Simulation summary

With r2SCAN, we obtain for As3Li5MgZn in P3m1 a unit-cell volume of 167.6 Å³ and a number of atoms in the cell of 10.